[DFT (r2SCAN)] Y2ZnIn (Fm-3m): free-carrier plasma energy without interband screening = 3.42 eV, energy of the lowest plasmon mode = 12.56 eV, solar absorptance of an opaque sample = 45 %, visible light transmittance of a 10 nm film = 21 %, average imaginary part of the interband relative permittivity (800–2500 nm) = 23
[hybrid DFT (HSE06)] C in place of Si at the interface of CoSi2(001) on Si(001), sevenfold, 1.69×10¹⁴ per cm² (remark: another sort of site lies lower; the contact is strongly strained; an idealized interface; the same calculation in r2SCAN failed its lab check): energy with respect to the main interfacial site when replacing Si in the silicon interior = -0.06 eV, energy at the substitutional site in the third Si atomic layer relative to the main interface site = 0.00 eV, energy change on moving the impurity from the main interface site to the Co site in the first atomic layer of CoSi₂ = -0.43 eV, dopant energy on the Si sublattice deep inside CoSi₂, relative to the primary interface site = 2.17 eV
[r2SCAN + SOC] β-tridymite silica, hole carriers: maximum PF/τ at 300 K = 37 ×10¹⁰ W/(m K² s), maximum PF/τ at 600 K = 57 ×10¹⁰ W/(m K² s), maximum PF/τ at 900 K = 65 ×10¹⁰ W/(m K² s)
[r2SCAN+rVV10] NbFeTe₂ (P2₁/c): average Fe Bader charge = 0.10 e, average Nb Bader charge = 1.04 e, average Te Bader charge = -0.57 e
[r2SCAN and r2SCAN+rVV10] Ba₄As₂O (I4mm) (remark: signs depend on the cell's orientation): linear electrooptic coefficient r51 (ionic term) = 7.21 pm/V, linear electrooptic coefficient r33 (ionic term) = -3.40 pm/V, linear electrooptic coefficient r13 (ionic term) = 1.92 pm/V
[G0W0 with spin-orbit coupling] ordered Mg₀.₂₅Hg₀.₅Cd₀.₂₅S (I-42m): calculated Eg = 1.88 eV
[DFT (r2SCAN)] Ag₂CaF₈ (P4/mcc): Vzz(Ag) = -21.6 ×10²¹ V/m², silver electric field gradient (EFG) asymmetry parameter = 0.12, Vzz(Ca) = 0.36 ×10²¹ V/m², calcium electric field gradient (EFG) asymmetry parameter = 0.00, absolute value of the nuclear quadrupole coupling constant of calcium = 0.358 MHz, highest Ca NQR frequency = 0.077 MHz
[r2SCAN+U] manganese titanate (Cmcm), at 300 kelvin: lattice thermal conductivity along the a axis = 5.5 W/m-K, b-direction phonon thermal conductivity kph = 4.5 W/m-K, c-axis phonon thermal conductivity kph = 8.6 W/m-K
[DFT (r2SCAN)] ZnNiCaSi₂ (I-4m2): Vzz(Si) = 0.85 ×10²¹ V/m², silicon electric field gradient (EFG) asymmetry parameter = 0.98
[r2SCAN with HSE06 band edges] Mg₂NF (I4₁/amd), N vacancy (VN), in the growth regime where the defect forms most readily (remark: further charges may be stable): defect formation energy at the valence band maximum (q = +3) = -2.36 eV, defect formation energy at the valence band maximum (q = +2) = -1.73 eV, defect formation energy at the valence band maximum (q = +1) = -0.49 eV, defect formation energy at the valence band maximum (q = 0) = 3.07 eV
[DFT (r2SCAN)] Mo₂W₄VNb (P-4m2): formation enthalpy = -0.08 eV/atom
[DFT (r2SCAN)] Co₄Mn₃As (I4/mmm): average Mn Bader charge = 0.54 e, average Co Bader charge = -0.30 e, average As Bader charge = -0.41 e